First-principles data

We ran r2SCAN+rVV10 on 1T-HfSe2 (P-3m1) and found that its unit cell volume (Z = 1) is 75.69 Å³.

We ran PET-MAD-S 1.6 (machine-learned potential) on PtYSb (F-43m) and found that its volume of the conventional unit cell is 284.8 Å³ and its number of formula units Z is 4.

We ran DFT (r2SCAN) on MoW5 (Cmmm) and found that its conventional cell volume is 190.4 Å³ and its number of atoms in the cell is 12.

We ran DFT (r2SCAN) on Rh5WMg4 (P4/mmm) and found that its volume of the unit cell (Z = 1) is 146.7 Å³.

We ran DFT (r2SCAN) on AuCrSc2C (P4/mmm) and found that its unit cell volume (Z = 1) is 80.65 Å³ and its volume per atom is 16.13 Å³.

We ran DFT (r2SCAN) on W2CuErO8 (P-1) and found that its cell volume (Z = 1) is 151.8 Å³.

When Fe2CuSr3O6 (P4/mmm) is calculated with PET-OMat-S (machine-learned potential), the unit cell volume is 168.8 Å³ and the number of formula units Z is 1.

We ran DFT-PBEsol on GaIn5Sb6 (P31m) and found that its unit-cell volume is 402.2 Å³ and its number of atoms in the cell is 12.

We ran r2SCAN+rVV10 on Rb2SiAs2 (Ibam) and found that its unit cell volume (20 atoms) is 633.2 Å³ and its volume per atom is 31.66 Å³.

We ran r2SCAN+rVV10 on Tl8SI3Cl3 (R-3m) and found that its unit cell volume (hexagonal axes, Z = 3) is 1729 Å³.

We ran DFT-PBEsol on In2NAs (P-4m2) and found that its conventional cell volume (Z = 1) is 84.58 Å³ and its volume per atom is 21.14 Å³.

When K5CuSe3 (P-62m) is calculated with PET-OMat-S (machine-learned potential), the unit cell volume (Z = 1) is 327.8 Å³.

We ran rSCAN on WP (P-6m2) and found that its unit cell volume (Z = 1) is 28.92 Å³.

We ran DFT (r2SCAN) on Sr3Ac2Ge4 (P21/c) and found that its conventional cell volume (Z = 2) is 559.3 Å³.

When VKBr3 (R-3c) is calculated with r2SCAN+U+rVV10, the conventional cell volume (hexagonal axes, 30 atoms) is 843.6 Å³.

We ran DFT (LDA) on GaPtTi (P63/mmc) and found that its unit cell volume (Z = 2) is 87.71 Å³.